First-principles data

At the DFT-r2SCAN level, SrPdCu4 (space group F-43m) shows an intraband plasma frequency of 4.48 eV, a √⟨v_F²⟩ of 7.09 ×10⁵ m/s and a λ × ρ_0 of 17.5 ×10⁻¹⁶ Ω m².
According to DFT-r2SCAN, LiZr3In4 (space group P4/mmm) has an intraband plasma frequency of 4.49 eV, a √⟨v_F²⟩ of 5.75 ×10⁵ m/s, a λ × ρ_0 of 14.7 ×10⁻¹⁶ Ω m², a lowest plasma frequency ω_p of 3.05 eV, a largest principal plasma frequency of 5.06 eV and a product of resistivity and electron mean free path along the most favourable axis of 11.7 ×10⁻¹⁶ Ω m².
According to DFT-r2SCAN, HfPtZn11 (space group C2/m) has an intraband plasma frequency of 4.93 eV, a √⟨v_F²⟩ of 7.20 ×10⁵ m/s, a λ × ρ_0 of 15.5 ×10⁻¹⁶ Ω m², a lowest plasma frequency ω_p of 4.34 eV, a largest principal plasma frequency of 5.70 eV and a product of resistivity and electron mean free path along the most favourable axis of 12.0 ×10⁻¹⁶ Ω m².
According to DFT-r2SCAN, Cu6ZnO8 (space group Fm-3m) has an intraband plasma frequency of 1.57 eV, a √⟨v_F²⟩ of 2.48 ×10⁵ m/s, a λ × ρ_0 of 53.9 ×10⁻¹⁶ Ω m² and a charge-current spin polarization P_j of 85 %.